Computed values

r2SCAN gives WNi₅Ir₄ in P1̄ a density of electronic states at εF of 0.96 per eV per atom.
r2SCAN predicts that BaAg₃As₂ in C2/m has a density of electronic states at εF of 0.22 per eV per atom.
r2SCAN predicts that SrTi₂Pt₂ in I4/mmm has a density of electronic states at εF of 0.63 per eV per atom.
r2SCAN predicts that Mo₈Mn in I4/mmm has a density of electronic states at εF of 0.65 per eV per atom.
r2SCAN predicts that Ti₄GaSnC₂ in P6̄m2 has a density of electronic states at εF of 0.32 per eV per atom.
r2SCAN predicts that TiSb in Cmcm has a density of electronic states at εF of 0.57 per eV per atom.
r2SCAN predicts that SmCo₃Ga₂ in P6/mmm has a density of electronic states at εF of 0.60 per eV per atom.
r2SCAN predicts that CaAg3O4 in Pm-3n has a density of electronic states at εF of 0.35 per eV per atom.
r2SCAN predicts that Y₅CuPb₃ in P6₃/mcm has a density of electronic states at εF of 0.67 per eV per atom.
r2SCAN gives Ni2PtIn in I4/mmm a density of electronic states at εF of 0.69 per eV per atom.
r2SCAN predicts that Ca₂Lu₂Sn₂O in I4/mmm has a density of electronic states at εF of 0.064 per eV per atom.
r2SCAN predicts that LaCu₂Zn₄ in I4/mmm has a density of electronic states at εF of 0.31 per eV per atom.
r2SCAN+rVV10 gives K₂Ce₂PuSe₆ in C2/m a density of electronic states at εF of 1.27 per eV per atom.
r2SCAN+rVV10 gives Cs₂ScTe₃ in Cmcm a density of electronic states at εF of 0.092 per eV per atom.
r2SCAN gives Ti₄Mn in I4/m a density of electronic states at εF of 1.07 per eV per atom.
r2SCAN gives Ni₆CuAl in P4/mmm a density of electronic states at εF of 0.68 per eV per atom.
r2SCAN gives CoSn₂ in C2/m a density of electronic states at εF of 0.60 per eV per atom.
r2SCAN gives Y₂Fe₂Co₁₅ in R3̄m a density of electronic states at εF of 0.66 per eV per atom.
r2SCAN gives Rh5Zn in C2/m a density of electronic states at εF of 1.22 per eV per atom.
r2SCAN predicts that Pt₈In₂P in P4/mmm has a density of electronic states at εF of 0.45 per eV per atom.
r2SCAN gives Pd₃Au₂Sn₂ in R3̄m a density of electronic states at εF of 0.39 per eV per atom.
r2SCAN predicts that Ba₃Ta₂O₇ in I4/mmm has a density of electronic states at εF of 0.23 per eV per atom.
r2SCAN gives Sc₈Cu₂Al in C2/m a density of electronic states at εF of 0.76 per eV per atom.
r2SCAN predicts that Pr₂Co₂Al in C2/c has a density of electronic states at εF of 0.74 per eV per atom.